First-principles data

When YNi2B2C [I4/mmm] is calculated with GGA-PBE, the unit cell volume is 130.8 Å³ and the number of formula units Z is 2.
When PaF5 [Cmcm] is calculated with r²SCAN+rVV10, the unit cell volume (24 atoms) is 330.5 Å³ and the volume per atom is 13.77 Å³.
When NiPtO3 [R-3] is calculated with GGA-PBEsol, the unit cell volume (hexagonal axes, Z = 6) is 309.7 Å³.
We ran HSE on Li4(OH)3Br [P21/m] and found that its unit cell volume (Z = 2) is 268.6 Å³.
We ran GGA-PBEsol on Ni3PdIn8 [Pm-3m] and found that its unit cell volume (12 atoms) is 237.0 Å³ and its volume per atom is 19.75 Å³.
When Mn2CoMg [F-43m] is calculated with r²SCAN (remark: not the ground state), the unit cell volume (Z = 4) is 228.8 Å³.
We ran r²SCAN+rVV10 on Cd13Sb10 [P-1] and found that its unit cell volume is 1288 Å³ and its number of formula units Z is 2.
We ran HSE on Li2MgS2 [P-4m2] and found that its unit cell volume is 90.65 Å³, its number of formula units Z is 1 and its volume per atom is 18.13 Å³.
When Lu2GaP3 [P-6m2] is calculated with DFT-LDA, the unit cell volume is 113.4 Å³, the number of formula units Z is 1 and the volume per atom is 18.89 Å³.
We ran GGA-PBEsol on Li4HgP2 [R-3m] and found that its unit cell volume (hexagonal axes) is 391.0 Å³, its number of formula units Z is 3 and its volume per atom is 18.62 Å³.
When Sc3Al3C [Fd-3m] is calculated with r²SCAN, the unit cell volume (Z = 16) is 1888 Å³.
When Ag5In [P4/mmm] is calculated with r²SCAN+SOC, the unit cell volume is 109.3 Å³ and the number of atoms in the cell is 6.
We ran r²SCAN on Ca4Ta2O9 [P-3c1] and found that its unit cell volume is 403.2 Å³, its number of formula units Z is 2 and its volume per atom is 13.44 Å³.
When MgCdSn2O6 [R3] is calculated with SevenNet-0 (machine-learned potential), the unit cell volume (hexagonal axes) is 378.0 Å³, the number of formula units Z is 3 and the volume per atom is 12.60 Å³.
We ran MACE-MPA-0 (machine-learned potential) on BaMgPCl [P4/nmm] and found that its unit cell volume (8 atoms) is 214.1 Å³.
We ran r²SCAN on GeS2 [I-42d] and found that its unit cell volume is 290.5 Å³, its number of atoms in the cell is 12 and its volume per atom is 24.21 Å³.
When cubic CaZrF6 is calculated with vdW-DF-cx, the unit cell volume is 628.1 Å³ and the number of formula units Z is 4.
We ran DFT-LDA on Li2CaOS [P4/mmm] and found that its unit cell volume is 68.90 Å³, its number of formula units Z is 1 and its volume per atom is 13.78 Å³.
When MgGaAlSnN4 [I-4] is calculated with r²SCAN, the unit cell volume is 196.3 Å³, the number of formula units Z is 2 and the volume per atom is 12.27 Å³.
We ran r²SCAN on Mg2RhP [P63/mmc] and found that its unit cell volume (Z = 2) is 130.0 Å³.
When ZrSSe [P-3m1] is calculated with PBE+D3(BJ), the unit cell volume is 138.2 Å³, the number of atoms in the cell is 6 and the volume per atom is 23.04 Å³.
When HfSe2Cl2 [P-1] is calculated with PET-OMAD-S+D3(BJ) (machine-learned potential), the unit cell volume (Z = 2) is 228.9 Å³.
When La2Zn3Cl12 [C2/c] is calculated with r²SCAN+rVV10, the unit cell volume is 1707 Å³ and the number of atoms in the cell is 68.
We ran PBE+U on Sr3RuFeO7 [I4mm] and found that its unit cell volume is 325.0 Å³ and its number of atoms in the cell is 24.